Compound & Symmetry & Method & Remark & Computed bandgap energy [eV] \\
\hline
Na2Tm2US6 & C2/m & r2SCAN & 4f levels left out & 0.96 \\
Cs3Li2CeCl9 & P-3m1 & r2SCAN+rVV10 & - & 0.94 \\